Computed values

GGA-PBEsol predicts that Ga1 La1 Sb2 (C222₁) has a unit cell volume (16 atoms) of 429.0 Å³.
r²SCAN predicts that Al5 Co1 Fe1 (Cm) has a unit cell volume of 198.4 Å³ and a number of atoms in the cell of 14.
r²SCAN gives LaCoPdAs2 (P4/nmm) a unit cell volume of 178.8 Å³ and a number of formula units Z of 2.
r²SCAN gives Ga1 Mg1 Na1 O3 (C2/c) a unit cell volume (Z = 4) of 278.3 Å³.
MACE-MPA-0 (machine-learned potential) gives Co1 Mo1 Ti3 V3 (R3̄) a unit cell volume (hexagonal axes) of 682.5 Å³ and a number of formula units Z of 6.
SCAN+rVV10 predicts that YBr3 (C2/m) has a unit cell volume of 550.5 Å³, a number of formula units Z of 4 and a volume per atom of 34.41 Å³.
HSE06 gives orthorhombic PtSi (Pnma) a unit cell volume (Z = 4) of 119.4 Å³ and a volume per atom of 14.92 Å³.
r2SCAN+D3(BJ)-ATM gives F1 Li1 O4 S1 Zn1 (C2/c) a unit cell volume of 347.2 Å³, a number of atoms in the cell of 32 and a volume per atom of 10.85 Å³.
PET-MAD-S 1.6 (machine-learned potential) gives ZrTaAlC (Cm) a unit cell volume (24 atoms) of 375.7 Å³.
r²SCAN predicts that Ag2 Al2 S1 Se3 (C2) has a unit cell volume of 378.8 Å³, a number of formula units Z of 2 and a volume per atom of 23.67 Å³.
HSE06 gives Cu2 Hg1 S2 Se2 Sn1 (C2) a unit cell volume of 371.0 Å³, a number of formula units Z of 2 and a volume per atom of 23.19 Å³.
LAK gives La1 Ru1 Si3 (I4mm) a unit cell volume of 183.5 Å³ and a number of atoms in the cell of 10.
GFN1-xTB (tight binding) predicts that SiC (carborundum) (P3m1) has a unit cell volume of 112.9 Å³ and a number of formula units Z of 5.
r²SCAN predicts that Mg1 Pb3 (Pm3̄m) has a unit cell volume of 114.8 Å³ and a number of atoms in the cell of 4.
SevenNet-0 (machine-learned potential) gives CaAlGa2 (Cmcm) a unit cell volume of 326.7 Å³ and a number of formula units Z of 4.
r²SCAN predicts that Co3Pt7 (C2/m) has a unit cell volume (20 atoms) of 285.0 Å³.
MACE-MPA-0 (machine-learned potential) predicts that beta′-MgAg has a unit cell volume of 36.99 Å³, a number of formula units Z of 1 and a volume per atom of 18.50 Å³.
r²SCAN predicts that Ba1 Cu1 N1 (C2/c) has a unit cell volume of 743.4 Å³ and a number of atoms in the cell of 36.
PET-OMAD-S (machine-learned potential) gives ordered Mg₀.₅Zn₀.₅Se₀.₇₅Te₀.₂₅ (Cm) a unit cell volume (16 atoms) of 411.1 Å³.
r2SCAN+U gives CrVO₄ (chromium(III) vanadate) (Pmn2₁) a unit cell volume (24 atoms) of 238.8 Å³.
r²SCAN predicts that Au2 Ba1 (P6/mmm) has a unit cell volume (Z = 1) of 85.14 Å³ and a volume per atom of 28.38 Å³.
GGA-PBEsol gives ScHfMn4 (P4/mmm) a unit cell volume (6 atoms) of 81.71 Å³.
SevenNet-0 (machine-learned potential) gives K1 O1 S1 V1 (Pmm2) (remark: doubtful: it relaxed to a cell whose proportions differ from the given one's by over 8%) a unit cell volume (4 atoms) of 88.18 Å³.
revTPSS gives double perovskite caesium silver indium bromide a unit cell volume of 1356 Å³, a number of formula units Z of 4 and a volume per atom of 33.91 Å³.